tetragonal Nb₄N₃ by r2SCAN meta-GGA -> plasma energy ħω_p along a 6.0 eV, c-axis plasma frequency 4.4 eV
NiGe₂ in Cmce, orthorhombic by r2SCAN meta-GGA -> ħω_p 5.3 eV, rms Fermi velocity 0.67 ×10⁶ m/s, density of states at the Fermi level for both spins 0.36 per eV per atom, electron–phonon mass-enhancement parameter λ 0.41, electron-phonon coupling parameter for transport 0.42, phonon energy ħω where cumulative λtr(ω) reaches λtr/2 16 meV
InLa₂Ge₂ in P4/mbm, tetragonal by r2SCAN meta-GGA -> ħω_p 3.2 eV, rms Fermi velocity 0.47 ×10⁶ m/s, density of states at the Fermi level for both spins 0.47 per eV per atom, electron–phonon mass-enhancement parameter λ 0.52, electron-phonon coupling parameter for transport 0.55, phonon energy ħω where cumulative λtr(ω) reaches λtr/2 11 meV
ErGa3 in Pm-3m by r2SCAN meta-GGA -> ħω_p 7.4 eV, rms Fermi velocity 0.94 ×10⁶ m/s, density of states at the Fermi level for both spins 0.44 per eV per atom, electron–phonon mass-enhancement parameter λ 0.68, electron-phonon coupling parameter for transport 0.68, phonon energy ħω where cumulative λtr(ω) reaches λtr/2 12 meV
Al₄CoSc₂Si₂ in I4/mmm, tetragonal by r2SCAN meta-GGA -> ħω_p 3.0 eV, rms Fermi velocity 0.51 ×10⁶ m/s, logarithmic moment ωln of the Eliashberg function 27 meV, λ-weighted rms phonon frequency √⟨ω²⟩ 30 meV, product λ⟨ω²⟩ of electron-phonon coupling strength and mean-square phonon energy 150 meV², phonon energy at which the cumulative electron-phonon coupling λ(ω) reaches half its total 27 meV
Zr5Ge3N in P63/mcm by r2SCAN meta-GGA -> ħω_p 2.6 eV, rms Fermi velocity 0.34 ×10⁶ m/s, density of states at the Fermi level for both spins 0.39 per eV per atom, electron–phonon mass-enhancement parameter λ 0.40, electron-phonon coupling parameter for transport 0.42, phonon energy ħω where cumulative λtr(ω) reaches λtr/2 16 meV
rock-salt ScAs in Fm-3m by r2SCAN meta-GGA -> ħω_p 2.6 eV, rms Fermi velocity 0.71 ×10⁶ m/s, logarithmic moment ωln of the Eliashberg function 23 meV, λ-weighted rms phonon frequency √⟨ω²⟩ 26 meV, product λ⟨ω²⟩ of electron-phonon coupling strength and mean-square phonon energy 72 meV², phonon energy at which the cumulative electron-phonon coupling λ(ω) reaches half its total 28 meV
tetragonal Pt₂Si by r2SCAN meta-GGA -> ħω_p 7.4 eV, rms Fermi velocity 1.17 ×10⁶ m/s, density of states at the Fermi level for both spins 0.24 per eV per atom, electron–phonon mass-enhancement parameter λ 0.26, electron-phonon coupling parameter for transport 0.23, phonon energy ħω where cumulative λtr(ω) reaches λtr/2 10 meV
D019 Al₃Y by r2SCAN meta-GGA -> ħω_p 4.5 eV, rms Fermi velocity 0.68 ×10⁶ m/s, density of states at the Fermi level for both spins 0.32 per eV per atom, electron–phonon mass-enhancement parameter λ 0.27, electron-phonon coupling parameter for transport 0.28, phonon energy ħω where cumulative λtr(ω) reaches λtr/2 26 meV